When MgCo4O8 (magnesium cobalt oxide) in #12 is calculated with r2SCAN+U, the nearest neighbours (Co–O) is 1.85 Å and the nearest neighbours (Mg–O) is 2.12 Å.
When TiSnS2 (titanium tin sulfide) in #194 is calculated with DFT-r2SCAN, the nearest neighbours (Ti–S) is 2.45 Å and the nearest neighbours (Sn–S) is 2.79 Å.
When Ca3WO6 (tricalcium tungstate) in #148 is calculated with DFT-r2SCAN, the nearest neighbours (W–O) is 1.93 Å and the nearest neighbours (Ca–O) is 2.29 Å.
We ran r2SCAN+rVV10 on MnPd2O6 (manganese palladium oxide) in #162 and found that its nearest neighbours (Mn–O) is 1.92 Å and its nearest neighbours (Pd–O) is 2.00 Å.
When B6Sb in #166 is calculated with DFT-r2SCAN, the nearest neighbours (B–B) is 1.72 Å and the nearest neighbours (B–Sb) is 2.17 Å.
When CaNiF5 (calcium nickel fluoride) in #15 is calculated with r2SCAN+U, the nearest neighbours (Ni–F) is 1.78 Å and the nearest neighbours (Ca–F) is 2.22 Å.
When Ca2Pd2Pt6P in Amm2 is calculated with DFT-r2SCAN, the nearest neighbours (Pt–P) is 2.19 Å, the nearest neighbours (Pd–P) is 2.25 Å, the nearest neighbours (Pt–Pt) is 2.64 Å and the nearest neighbours (Ca–Pt) is 3.01 Å.
When Na2PbBr4 (sodium lead bromide) in #65 is calculated with r2SCAN+rVV10, the nearest neighbours (Na–Br) is 2.98 Å and the nearest neighbours (Pb–Br) is 3.01 Å.
When CsNdHgTe3 (cesium neodymium mercury telluride) in #63 is calculated with r2SCAN+rVV10, the nearest neighbours (Hg–Te) is 2.80 Å, the nearest neighbours (Nd–Te) is 3.19 Å and the nearest neighbours (Cs–Te) is 3.81 Å.
When Gd3SiI3 in #214 is calculated with r2SCAN+rVV10, the nearest neighbours (Gd–Si) is 2.82 Å and the nearest neighbours (Gd–I) is 3.16 Å.
We ran DFT-r2SCAN on intermetallic YMgAl in #74 and found that its nearest neighbours (Mg–Mg) is 2.85 Å, its nearest neighbours (Mg–Al) is 2.89 Å and its nearest neighbours (Y–Al) is 3.35 Å.
When CrSnSe3 (chromium tin selenide) in #11 is calculated with r2SCAN+rVV10, the nearest neighbours (Cr–Se) is 2.54 Å and the nearest neighbours (Sn–Se) is 2.64 Å.
We ran DFT-r2SCAN on intermetallic Ba5La in #10 and found that its nearest neighbours (Ba–La) is 4.04 Å and its nearest neighbours (Ba–Ba) is 4.23 Å.
When AuSnSbTe3 in P21/m is calculated with r2SCAN+rVV10, the nearest neighbours (Au–Te) is 2.76 Å, the nearest neighbours (Sb–Te) is 2.90 Å and the nearest neighbours (Au–Sn) is 3.07 Å.
We ran r2SCAN+U on Ba4InPu3O12 (barium indium plutonium oxide) in #2 and found that its nearest neighbours (Pu–O) is 2.11 Å, its nearest neighbours (In–O) is 2.17 Å and its nearest neighbours (Ba–O) is 2.79 Å.
We ran DFT-r2SCAN on intermetallic Zr5ZnBi3 in #193 and found that its nearest neighbours (Zr–Zn) is 2.76 Å, its nearest neighbours (Zr–Zr) is 2.96 Å and its nearest neighbours (Zr–Bi) is 3.01 Å.